At the r²SCAN+rVV10 level, Sc3TeCl7 in P3m1 shows a hole mass (in the ab plane) of 2.5 m_e and a hole mass (along c) of 5.7 m_e.

According to r²SCAN+rVV10, NaPaSe2S in Cmcm has a hole mass (along c) of 0.50 m_e, a hole mass (along b) of 2.1 m_e and a hole mass (along a) of 2.7 m_e.